DFT results

FrCsRb2Pt2H4 (space group Amm2, orthorhombic)
functional: PBEsol
unit cell volume (20 atoms): 481.1 Å³